{"compound": "ordered Mg₀.₂₅Cd₀.₅Zn₀.₂₅Te", "space_group": "I4̄", "method": "Meep, on r2SCAN with the gap of HSE06", "efficiency of one zone of a flat lens at a wavelength of 633 nm [%]": 78.9}
{"compound": "ordered Ba₀.₅Ca₀.₅TiO₃", "space_group": "P4/mmm", "method": "Meep, on r2SCAN with the gap of HSE06", "efficiency of one zone of a flat lens at a wavelength of 633 nm [%]": 47.3}